First-principles data

| compound | symmetry | case | functional | remark | result |
|---|---|---|---|---|---|
| Rb2Li2SiO4 | P-1, No. 2 | point defect O_i | HSE06 | further charges may be stable | (0/+1) donor level above the valence band 0.46 eV; (0/+1) donor level below the conduction band 5.26 eV; (−2/0) transition level above the valence band 3.65 eV; (−2/0) transition level below the conduction band 2.08 eV |
| bixbyite In2O3 | Ia-3, No. 206 | W_In–Zr_In complex | PBE0 | - | (+3/+4) transition level above the valence band 2.48 eV |